DFT results

Sr4In3Ge in Pmm2 / r²SCAN / density of electronic states at ε_F: 0.27 per eV per atom
tetragonal Ga3CuPt4Ba2 in P-4m2, #115 / r²SCAN / maximum ρλ over the transport axes: 36.2 ×10⁻¹⁶ Ω m²
hexagonal PbV4C2As in P-6m2, #187 / r2SCAN+rVV10 (remark: doubtful: it includes the strain energy of another functional's geometry) / formation energy from the elements: -0.5 eV/atom
SC16 GaAs in Pa-3 / r2SCAN + SOC (remark: The undoped crystal's own electrons and holes change the coefficient by 10 μV/K or more up to 10¹⁹ per cm³ at 300 K, up to 10¹⁹ at 600 K and up to 10²⁰ at 900 K, and the second set's often at heavier doping and lower temperature too. Those values, of which some even have their sign reversed, hang on the gap, and on giving electrons and holes the same relaxation time. r2SCAN can close a real gap) / thermoelectric power of the undoped crystal at 300 K: -73 uV/K / thermoelectric power of the undoped crystal at 600 K: -73 uV/K / thermoelectric power of the undoped crystal at 900 K: -99 uV/K
tetragonal ZnW4V5 in P4/mmm, #123 / r²SCAN / bandwidth of hyperbolic dispersion: 0.00 eV / mean imaginary part of the interband dielectric function from 800 to 2500 nm: 56
orthorhombic Ga3CoYGe in Cmcm, #63 / linear response in r2SCAN / EPC constant λ: 0.34
orthorhombic Pt2Zr3Sc in Pmc2_1, #26 / r²SCAN / formation energy from the elements: -0.9 eV/atom
monoclinic IrTl2Cs2O4 in C2/m, #12 / r2SCAN+rVV10 / nearest-neighbour Ir–O distance: 1.91 Å / nearest-neighbour Tl–O distance: 2.45 Å / nearest-neighbour Cs–O distance: 2.98 Å
orthorhombic NbBa2O3N in Cmcm, #63 / G0W0@r2SCAN / minimum direct G0W0 band gap (r2SCAN starting point): 1.68 eV / E_g,dir − E_g (G0W0 on r2SCAN): 0.00 eV
glassy Ga–In–Zn–Sn–O (17.4 at.% Ga, 10.5 at.% In, 7.3 at.% Zn, 5.3 at.% Sn and 59.6 at.% O) / r2SCAN+rVV10 (remark: a learned potential made the glass) / volumetric mass density: 5.878 g/cm^3 / elastic modulus: 112.040 GPa / average cation coordination number: 4.889 / bond length (mean): 2.007 Å / energy of formation: -1.838 eV/atom
F-43m BeSe(110) on Pnma MoO3(100) / r2SCAN+rVV10 with HSE06 band edges / valence band step from MoO3 to BeSe: 2.69 eV / conduction band step from MoO3 to BeSe: 2.82 eV
orthorhombic Al5Ag2Ba in Immm, #71 / r²SCAN / average Ba Bader charge: 1.18 e / average Ag Bader charge: -2.07 e / average Al Bader charge: 0.59 e